{"compound": "rhombohedral Mg₂RhIrO₆", "space_group": "R3", "method": "r2SCAN meta-GGA", "calculated insulating-spin bandgap [eV]": 1.86}
{"compound": "cubic Cs₄RbZn₃F₁₂", "space_group": "Im3̄m", "method": "r2SCAN meta-GGA", "calculated insulating-spin bandgap [eV]": 6.16}
{"compound": "Na3MnCr2Se6", "space_group": "C2/m", "method": "r2SCAN meta-GGA", "calculated insulating-spin bandgap [eV]": 1.80}
{"compound": "monoclinic Mn₂S₃", "space_group": "C2/m", "method": "r2SCAN meta-GGA", "calculated insulating-spin bandgap [eV]": 1.16}